We ran the learned potential PET-MAD, at its own relaxed structure and not DFT's on SnBeN2 (P-4m2, No. 115) and found that its volume in a learned potential, at its own relaxed structure is 11.16 Å³ per atom, its formation energy in a learned potential, at its own relaxed structures is -0.399 eV per atom and its energy above rivals in a learned potential, at its own relaxed structures is 113 meV per atom.